Calculated properties

formula & symmetry & case & method & remark & defect formation energy at mid-gap [eV] \\
\hline
BaAg2SnSe4 & I222 & Se vacancy, in the growth that favours it most & r2SCAN+rVV10 with HSE06 band edges & further charges may be stable & 1.07 \\
Al4As4CdSe & R3m, No. 160 & antisite Se on the As sublattice (Se_As), 3a site, fractional coordinates 0, 0, 0.05, growth limit where the defect forms most readily & r2SCAN with HSE06 band edges & - & 0.19 \\
Bi2CaO4 & C2/m, No. 12 & H at an interstitial site (H_i), at the allowed chemical potentials that minimize its formation energy & r2SCAN with HSE06 band edges & further charges may be stable & -0.10 \\
delafossite copper indium oxide & R$\bar{3}$m & substitutional Nd impurity at the In site, optimal growth conditions for forming the defect & r2SCAN with HSE06 band edges & - & 0.79 \\
La10Se19 & P4_2/n, No. 86 & I-on-Se substitution (I_Se), 2a site, fractional coordinates 0.25, 0.25, 0.25, growth limit where the defect forms most readily & r2SCAN+rVV10 with HSE06 band edges & - & 0.85 \\
In2(CN2)3 & R-3c & P on N's site, in equilibrium with the phases into which the crystal would decompose & r2SCAN with HSE06 band edges & further charges may be stable & 3.37 \\
CaGa2Se4 & I422, No. 97 & Mg-on-Ga substitution (Mg_Ga), at the allowed chemical potentials that minimize its formation energy & r2SCAN+rVV10 with HSE06 band edges & further charges may be stable & 0.49 \\
AgInSSe & Cc, No. 9 & Ag vacancy (V_Ag), at the allowed chemical potentials that minimize its formation energy & r2SCAN+rVV10 with HSE06 band edges & - & 0.55 \\
MgTe & F-43m & interstitial H, in the growth that favours it most & r2SCAN+rVV10 with HSE06 band edges & - & 1.96 \\
luzonite-type Ga3InN4 & - & N interstitial (N_i), in equilibrium with the competing phases the host would decompose into & r2SCAN with HSE06 band edges & further charges may be stable & 3.77 \\
Cd4OS3 & Pmn2_1, No. 31 & Cd vacancy (V_Cd), 4b site (0.23, 0.68, 0.0), under growth conditions most favorable to the defect & r2SCAN with HSE06 band edges & - & 3.25 \\
6H-ZnS & P63mc & Li on Zn's site, site 2a at 0 0 0, in the growth that favours it most & r2SCAN with HSE06 band edges & further charges may be stable & -0.16 \\
FO17Pr5Se3Si2 & P-1, No. 2 & H at an interstitial site (H_i), at the allowed chemical potentials that minimize its formation energy & r2SCAN with HSE06 band edges & - & 1.17 \\
O4SrY2 & Cmcm, No. 63 & H at an interstitial site (H_i), at the allowed chemical potentials that minimize its formation energy & r2SCAN with HSE06 band edges & - & 0.22 \\
S4SiTl4 & Cc, No. 9 & O-on-S substitution (O_S), 4a site, fractional coordinates 0.47, 0.06, 0.62, growth limit where the defect forms most readily & r2SCAN+rVV10 with HSE06 band edges & further charges may be stable & 1.05 \\
tetragonal DyNbO4 & - & Tb-on-Dy substitution (Tb_Dy), at the allowed chemical potentials that minimize its formation energy & r2SCAN with HSE06 band edges & further charges may be stable & -0.01 \\